Computed values

compound, space group, case, theory, result
Ba2 O7 Si2 Zn1, C2/c, "zinc antisite on the barium site (Zn(Ba)), at the allowed chemical potentials that minimize its formation energy", r2SCAN with HSE06 band edges, formation energy in the +1 charge state with the Fermi level at the valence band maximum 0.68 eV; formation energy in the 0 charge state with the Fermi level at the valence band maximum 1.79 eV; formation energy in the -1 charge state with the Fermi level at the valence band maximum 6.22 eV; formation energy in the -2 charge state with the Fermi level at the valence band maximum 10.96 eV
calcium tetraborate (CaB4O7), Pmn21, temperature: 300, Boltzmann equation in the hybrid HSE06, "HSE06-BTE ⟨κ_l⟩ at room temperature 8.82 W/m-K; smallest eigenvalue of κ_lat (HSE06, phonon BTE, T = 300 K) 5.83 W/m-K; max-to-min anisotropy ratio of the phonon thermal conductivity at room temperature from HSE06 BTE calculations 1.78; HSE06-BTE average phonon linewidth normalized by frequency at room temperature 1.07 %; coherence (tunnelling) conductivity normalised to total κ_L at room temperature (HSE06 + BTE) 5.69 %"
Fr1 Te2 Ti1, C2/c, -, r2SCAN+rVV10, calculated minimum direct energy gap 0.96 eV; calculated band gap with SOC 0.88 eV
Al2 Ge1 N4 Zn1, I-42m, "germanium antisite on the aluminum site (Ge(Al)), in equilibrium with the host's decomposition products", r2SCAN with HSE06 band edges, formation energy in the +1 charge state with the Fermi level at the valence band maximum -2.00 eV; formation energy in the 0 charge state with the Fermi level at the valence band maximum 2.18 eV
Cs2PoI6, Fm-3m, -, r2SCAN+rVV10, average on-site force constant of Cs 12 N/m; average on-site force constant of Po 145 N/m; average on-site force constant of I 41 N/m
Al4 Pt2 Sc1, Pnma, -, r²SCAN, average net Bader charge per Sc atom 1.53 e; average net Bader charge per Pt atom -4.02 e; average net Bader charge per Al atom 1.63 e
NbAs2, C2/m, -3% biaxial strain in the (100) plane, N12, lowest Γ-point phonon frequency excluding acoustic modes (imaginary reported as negative) 128.0 cm-1
Co1 Ta2, I4/mcm, -, r²SCAN, PDOS(E_F) of tantalum 5d orbitals per eV per atom of Ta 0.77; PDOS(E_F) of cobalt 3d orbitals per eV per atom of Co 0.53
R-3m RbLaS2(10-11)/I4/mmm Bi2O2Se(103) junction, -, -, r2SCAN+rVV10 with HSE06 band edges, valence band offset ΔE_v (positive if lower in Bi2O2Se) -0.634 eV; conduction band offset ΔE_c (positive if lower in Bi2O2Se) 1.85 eV
Ga2 Gd3 Ni6, Im-3m, -, r²SCAN, average Bader volume per Gd atom 18.9 Å^3; average Bader volume per Ni atom 14.1 Å^3; average Bader volume per Ga atom 16.8 Å^3
Al2 Hf6 Pt1, P-62m, under biaxial strain of -1% in the (11-20) plane, r²SCAN, lowest Γ-point phonon frequency excluding acoustic modes (imaginary reported as negative) 84.22 cm-1
Al1 C2 Mn4 Zn1, P-6m2, -, r²SCAN, ε_1 at 633 nm 5.2; ε″(633 nm) 20